Computed values

Crystal & Space group & Method & Theoretical density [g/cm³] & Cohesion energy [eV/atom] \\
\hline
PbGd2Se4 & Fd-3m & r²SCAN & 6.13 & 4.68 \\